formula; symmetry; case; theory; volume [Å³ per atom]
ordered Cs2Te0.8Se0.2; I4/m; -; r²SCAN+rVV10; 56
Zr3Co8In; P3m1; spin-restricted; DFT (r2SCAN); 13
CoAl; P4/mmm; -; DFT (LDA); 11
ZrNbCN; P4/mmm; -; MACE-MPA-0 (machine-learned potential); 12